We ran B1WC on In5Ga2As7 in No. 119 and found that its calculated Eg^dir is 0.345 eV.
We ran r²SCAN+D3(BJ) on Nb2MoWS6Se2 in No. 1 and found that its maximum first-shell bond length around niobium is 2.599 Å.
When ZrRhPtGa in No. 119 is calculated with r2SCAN, the minimum rhodium–gallium bond distance d_min is 2.79 Å, the minimum zirconium–platinum bond distance d_min is 2.79 Å and the minimum zirconium–rhodium bond distance d_min is 2.79 Å.
We ran r2SCAN on AgMnSnSe4 in No. 74 (temperature: 300 K) (remark: metallic, and in good metals electrons carry most of the heat; the lattice part leaves out scattering by electrons, so may be too high) and found that its phonon thermal conductivity is 1.8 W/mK, its phonon thermal conductivity of the isotopically pure crystal is 1.8 W/mK, its phonon thermal conductivity for a grain size of 100 nm is 1.2 W/mK, its phonon thermal diffusivity Dph is 1.1 mm²/s, its isochoric heat capacity Cv is 1.64 MJ/(m³ K) and its anharmonic phonon linewidth as a percentage of phonon frequency (weighted by heat capacity) is 3.5.
We ran vdW-DF2 on In3Ga3PAs5 in R3 (+1% uniaxial strain along [0001], other dimensions held) and found that its energy difference ΔE with respect to the unstrained lattice is 0.775 meV per atom and its uniaxial stress (tension positive) is 0.918 GPa.
When Sn on Bi's site in LaBi3Se6 in P21/m (site 2e at 0.6 0.25 0.15, in the growth that favours it most) is calculated with r²SCAN+rVV10 with HSE06 band edges, the midgap formation energy is 0.38 eV.
We ran SevenNet-0 (machine-learned potential) on Er2B3C2 in No. 65 and found that its ΔEf is -0.60 eV/atom.
We ran PET-MAD-S 1.6 (machine-learned potential) on PbSnSeTe in No. 10 and found that its V/N is 31.4 Å³ per atom.
We ran r2SCAN on La6Sb4O12Te3 in No. 227 (temperature: 300 K) and found that its upper cut-off frequency enclosing 50% of the integrated spectral thermal conductivity κ(ω) for 100 nm grains is 36 cm-1 and its upper cut-off frequency enclosing 90% of the integrated spectral thermal conductivity κ(ω) for 100 nm grains is 126 cm-1.
When Li2MgSnBr6 in No. 146 is calculated with r²SCAN+rVV10, the average atomic basin volume of lithium from Bader analysis is 3.9 Å³, the average atomic basin volume of magnesium from Bader analysis is 6.0 Å³, the average atomic basin volume of tin from Bader analysis is 23.4 Å³ and the average atomic basin volume of bromine from Bader analysis is 37.4 Å³.
When Al0.3125Ga0.6875N/In0.125Ga0.875N on Mg0.0625Zn0.9375O(0001) is calculated with HSE06+SOC, the electron barrier from Al0.3125Ga0.6875N into In0.125Ga0.875N is -0.621 eV, the calculated energy gap of Al0.3125Ga0.6875N is 3.548 eV and the calculated energy gap of In0.125Ga0.875N is 2.683 eV.
We ran r²SCAN+U on ZnNiTiO(PO4)2 in Pnma and found that its magnetic moment per atom is 0.14 μB/atom.